Calculated properties

Within HSE06, Ti<sub>5</sub>Cu<sub>3</sub> [P4/mmm] is found to have a unit-cell volume (Z = 1) of 120.7 Å³.
Within PBE, Pd3BiSbSe2 [C2/m] is found to have a unit cell volume (Z = 4) of 614.7 Å³.